First-principles data

formula; symmetry; system; theory; remark; result
beta-silicon nitride; -; Si_{N}-O_{N} pair; PBE0; "some electrons of O_N–Si_N(-4) may be the host's own; O_N–Si_N(-4) may not be converged; the host may rearrange around O_N(-3); some electrons of O_N(-3) may be the host's own"; pairing energy (O_{N}³⁻ + Si_{N}¹⁻ ⇌ (O_{N}–Si_{N})⁴⁻, > 0 is attractive) 0.08 eV
monoclinic hafnium oxide; -; Lu_{Hf}-F_{O} pair; HSE06; -; "pairing energy (F_{O}¹⁺ + Lu_{Hf}⁰ ⇌ (F_{O}–Lu_{Hf})¹⁺, > 0 is attractive) 0.24 eV; pairing energy (F_{O}¹⁺ + Lu_{Hf}¹⁻ ⇌ (F_{O}–Lu_{Hf})⁰, > 0 is attractive) 0.50 eV; pairing energy (F_{O}⁰ + Lu_{Hf}¹⁻ ⇌ (F_{O}–Lu_{Hf})¹⁻, > 0 is attractive) 0.38 eV"
diamond cubic silicon; -; Cl_{i}-Sn_{Si} pair; HSE06; Sn_Si–Cl_i(+1) is lower with its parts further apart; pairing energy (Sn_{Si}⁰ + Cl_{i}¹⁺ ⇌ (Sn_{Si}–Cl_{i})¹⁺, > 0 is attractive) -0.12 eV
α-quartz germanium dioxide; P3_121; V_{O}-V_{Ge} pair; PBE0; "the host may rearrange around v_Ge–v_O(-4); v_Ge–v_O(-4) may not be converged; v_Ge–v_O can rearrange into a lower defect; v_Ge(-4) may not be converged; v_Ge can rearrange into a lower defect"; pairing energy (V_{Ge}⁴⁻ + V_{O}⁰ ⇌ (V_{Ge}–V_{O})⁴⁻, > 0 is attractive) 1.48 eV
diamond (carbon); -; O_{C}-B_{C} pair; HSE06; -; "pairing energy (p-type limit, EF = Ev, > 0 is attractive) 3.79 eV; pairing energy (EF = Ev + Eg/2, > 0 is attractive) 2.26 eV; pairing energy (n-type limit, EF = Ec, > 0 is attractive) 0.42 eV; pairing energy (neutral pair from neutral constituents, > 0 is attractive) 4.91 eV"
cubic indium phosphide; F-43m; V_{In}-Zn_{In} pair; HSE06; "Zn_In–v_In(0) can rearrange into a lower defect; the host may rearrange around Zn_In–v_In(0); Zn_In–v_In can rearrange into a lower defect; v_In can rearrange into a lower defect"; pairing energy (EF = Ev + Eg/2, > 0 is attractive) 1.27 eV
rhombohedral LaAlO3; R-3c; N on O's site next to a vacancy of Al; HSE06; -; pairing energy (neutral pair from neutral constituents, > 0 is attractive) 4.11 eV
zircon (ZrSiO4); -; N_{O}-La_{Zr} pair; PBE0; "La_Zr–N_O(+5) may not be converged; the host may rearrange around La_Zr–N_O(+5); N_O(+5) can rearrange into a lower defect; N_O(+5) may not be converged; the host may rearrange around N_O(+5)"; pairing energy (La_{Zr}⁰ + N_{O}⁵⁺ ⇌ (La_{Zr}–N_{O})⁵⁺, > 0 is attractive) 1.01 eV
monoclinic ZrO2; P21/c; C on O's site next to Ge on Zr's site; r2SCAN; the host may rearrange around C_O(+4); pairing energy (C_{O}⁴⁺ + Ge_{Zr}⁰ ⇌ (C_{O}–Ge_{Zr})⁴⁺, > 0 is attractive) 2.18 eV
zinc-blende AlAs; F-43m; C on As's site next to Si on Al's site; HSE06; -; "pairing energy (p-type limit, EF = Ev, > 0 is attractive) 0.34 eV; pairing energy (EF = Ev + Eg/2, > 0 is attractive) 0.34 eV; pairing energy (n-type limit, EF = Ec, > 0 is attractive) 0.34 eV; pairing energy (neutral pair from neutral constituents, > 0 is attractive) 2.44 eV"
BN; F-43m; C on B's site next to S on N's site; PBE0; "C_B–S_N(0) can rearrange into a lower defect; C_B–S_N can rearrange into a lower defect"; pairing energy (C_{B}¹⁻ + S_{N}¹⁺ ⇌ (C_{B}–S_{N})⁰, > 0 is attractive) 1.54 eV
quartz (silica); P3_221; Na_{i}-C_{O} pair; PBE0; "C_O–Na_i(+3) may not be converged; the host may rearrange around C_O–Na_i(+3)"; pairing energy (C_{O}²⁺ + Na_{i}¹⁺ ⇌ (C_{O}–Na_{i})³⁺, > 0 is attractive) -1.61 eV